Compound  Space group  Theory  Result
Ta₂BC  Cmcm  r2SCAN  zz component of the B electric-field-gradient tensor in its principal axis system -0.53 ×10²¹ V/m²; electric field gradient asymmetry η at the boron nucleus 0.56; magnitude of e²qQ/h at the B site 0.524 MHz; highest zero-field quadrupole resonance frequency of the B nuclei 0.275 MHz; zz component of the C electric-field-gradient tensor in its principal axis system -1.03 ×10²¹ V/m²; electric field gradient asymmetry η at the carbon nucleus 0.09
PtTa₆Sb  Pm3̄  r2SCAN  zz component of the Ta electric-field-gradient tensor in its principal axis system 14.4 ×10²¹ V/m²; electric field gradient asymmetry η at the tantalum nucleus 0.65; magnitude of e²qQ/h at the Ta site 1107 MHz; highest zero-field quadrupole resonance frequency of the Ta nuclei 227 MHz; zz component of the Pt electric-field-gradient tensor in its principal axis system 0.00 ×10²¹ V/m²; zz component of the Sb electric-field-gradient tensor in its principal axis system 0.00 ×10²¹ V/m²
CaZnGa  C2/m  r2SCAN  zz component of the Ca electric-field-gradient tensor in its principal axis system 0.88 ×10²¹ V/m²; electric field gradient asymmetry η at the calcium nucleus 0.07; magnitude of e²qQ/h at the Ca site 0.864 MHz; highest zero-field quadrupole resonance frequency of the Ca nuclei 0.185 MHz; zz component of the Zn electric-field-gradient tensor in its principal axis system 4.32 ×10²¹ V/m²; electric field gradient asymmetry η at the zinc nucleus 0.11
C₈H₁₆Cl₃N₄S₂Sb  P1̄  r2SCAN+rVV10  zz component of the Sb electric-field-gradient tensor in its principal axis system -19.8 ×10²¹ V/m²; electric field gradient asymmetry η at the antimony nucleus 0.58; magnitude of e²qQ/h at the Sb site 259 MHz; highest zero-field quadrupole resonance frequency of the Sb nuclei 73.6 MHz
GdFrSe₂  R3̄m  r2SCAN+rVV10  zz component of the Se electric-field-gradient tensor in its principal axis system -0.08 ×10²¹ V/m²; electric field gradient asymmetry η at the selenium nucleus 0.30
U₃PbRb₄S₁₂  Im3̄m  r2SCAN+rVV10  zz component of the Rb electric-field-gradient tensor in its principal axis system 0.88 ×10²¹ V/m²; electric field gradient asymmetry η at the rubidium nucleus 0.00; magnitude of e²qQ/h at the Rb site 2.83 MHz; highest zero-field quadrupole resonance frequency of the Rb nuclei 1.42 MHz; zz component of the Pb electric-field-gradient tensor in its principal axis system 0.00 ×10²¹ V/m²
Al₄Au₃RhLa₂  P4̄m2  r2SCAN  zz component of the La electric-field-gradient tensor in its principal axis system 4.93 ×10²¹ V/m²; electric field gradient asymmetry η at the lanthanum nucleus 0.04; magnitude of e²qQ/h at the La site 24.6 MHz; highest zero-field quadrupole resonance frequency of the La nuclei 5.26 MHz; electric field gradient asymmetry η at the rhodium nucleus 0.00
Ti₂PbO₆  C2/m  r2SCAN  zz component of the Pb electric-field-gradient tensor in its principal axis system 29.2 ×10²¹ V/m²; electric field gradient asymmetry η at the lead nucleus 0.45; zz component of the Ti electric-field-gradient tensor in its principal axis system -3.75 ×10²¹ V/m²; electric field gradient asymmetry η at the titanium nucleus 0.86; magnitude of e²qQ/h at the Ti site 22.4 MHz; highest zero-field quadrupole resonance frequency of the Ti nuclei 4.42 MHz
Ca₄K₃F₁₂  Im3̄  r2SCAN  zz component of the K electric-field-gradient tensor in its principal axis system -2.17 ×10²¹ V/m²; electric field gradient asymmetry η at the potassium nucleus 0.85; magnitude of e²qQ/h at the K site 3.17 MHz; highest zero-field quadrupole resonance frequency of the K nuclei 1.77 MHz; zz component of the Ca electric-field-gradient tensor in its principal axis system 2.12 ×10²¹ V/m²; electric field gradient asymmetry η at the calcium nucleus 0.00
Ni(NH₃)₄(SCN)₂  C2/m  r2SCAN+rVV10  zz component of the S electric-field-gradient tensor in its principal axis system 22.0 ×10²¹ V/m²; electric field gradient asymmetry η at the sulfur nucleus 0.04; magnitude of e²qQ/h at the S site 36.9 MHz; highest zero-field quadrupole resonance frequency of the S nuclei 18.5 MHz
Nb₂LiO₄  Pnnm  r2SCAN  zz component of the Li electric-field-gradient tensor in its principal axis system -0.09 ×10²¹ V/m²; electric field gradient asymmetry η at the lithium nucleus 0.62; magnitude of e²qQ/h at the Li site 0.089 MHz; highest zero-field quadrupole resonance frequency of the Li nuclei 0.047 MHz; zz component of the Nb electric-field-gradient tensor in its principal axis system 4.19 ×10²¹ V/m²; electric field gradient asymmetry η at the niobium nucleus 0.47
Mn3FeCo4  P4/mmm  r2SCAN  zz component of the Fe electric-field-gradient tensor in its principal axis system -0.28 ×10²¹ V/m²; electric field gradient asymmetry η at the iron nucleus 0.00